ordered PdGe<sub>0.5</sub>Si<sub>0.5</sub> (space group Fm-3m, #225); SCAN+rVV10; conventional cell volume 229.7 Å³; number of atoms in the cell 16; volume per atom 14.36 Å³
cubic CdTe; r2SCAN+rVV10; volume of the unit cell (Z = 4) 278.5 Å³
Zr<sub>2</sub>N<sub>2</sub>Te (space group P-3m1, #164); r2SCAN+rVV10; unit cell volume (5 atoms) 83.20 Å³
CoHg<sub>3</sub>O<sub>4</sub> (space group Cm, #8); DFT-PBEsol; cell volume (Z = 2) 248.8 Å³; volume per atom 15.55 Å³